Computed values

beta-MoMgO$_4$ (C2/m) | r²SCAN | highest polar longitudinal frequency: 1025 cm-1
Na4CoO4 (P-1) | r2SCAN+U and HSE06 | highest polar longitudinal frequency: 723 cm-1